Simulation summary

We ran r2SCAN + SOC on valence-band holes in lautite (CuAsS) in Pnma (remark: The undoped crystal's own electrons and holes change the coefficient by 10 μV/K or more up to 10¹⁹ per cm³ at 300 K, up to 10²⁰ at 600 K and up to 10²⁰ at 900 K, and the second set's often at heavier doping and lower temperature too. Those values, of which some even have their sign reversed, hang on the overlap, and on giving electrons and holes the same relaxation time. r2SCAN can close a real gap. HSE06 gives these bands a gap of 0.57 eV) and found that its Seebeck coefficient at 300 K (doping 1e+18 per cm³) is -46 μV/K, its Seebeck coefficient at 300 K (doping 1e+19 per cm³) is 26 μV/K, its Seebeck coefficient at 300 K (doping 1e+20 per cm³) is 82 μV/K and its Seebeck coefficient at 300 K (doping 1e+21 per cm³) is 40 μV/K.
We ran HSE06 + SOC on valence-band holes in B2S2O9 in C2 and found that its Seebeck coefficient at 300 K (doping 1e+18 per cm³) is 695 μV/K, its Seebeck coefficient at 300 K (doping 1e+19 per cm³) is 497 μV/K, its Seebeck coefficient at 300 K (doping 1e+20 per cm³) is 303 μV/K and its Seebeck coefficient at 300 K (doping 1e+21 per cm³) is 134 μV/K.
We ran r2SCAN + SOC on valence-band holes in AlGeSe in R-3m (remark: The undoped crystal's own electrons and holes change the coefficient by 10 μV/K or more up to 10¹⁸ per cm³ at 900 K, and the second set's often at heavier doping and lower temperature too. Those values hang on the gap, and on giving electrons and holes the same relaxation time. r2SCAN usually makes a gap too narrow. HSE06 gives these bands a gap of 1.27 eV) and found that its Seebeck coefficient at 300 K (doping 1e+18 per cm³) is 400 μV/K, its Seebeck coefficient at 300 K (doping 1e+19 per cm³) is 206 μV/K, its Seebeck coefficient at 300 K (doping 1e+20 per cm³) is 65 μV/K and its Seebeck coefficient at 300 K (doping 1e+21 per cm³) is 18 μV/K.
We ran r2SCAN + SOC on electrons in the conduction band of BaLaAuTe2S in Cmcm (remark: The undoped crystal's own electrons and holes change the coefficient by 10 μV/K or more up to 10¹⁸ per cm³ at 900 K, and the second set's often at heavier doping and lower temperature too. Those values hang on the gap, and on giving electrons and holes the same relaxation time. r2SCAN usually makes a gap too narrow) and found that its Seebeck coefficient at 300 K (doping 1e+18 per cm³) is -431 μV/K, its Seebeck coefficient at 300 K (doping 1e+19 per cm³) is -244 μV/K, its Seebeck coefficient at 300 K (doping 1e+20 per cm³) is -104 μV/K and its Seebeck coefficient at 300 K (doping 1e+21 per cm³) is -31 μV/K.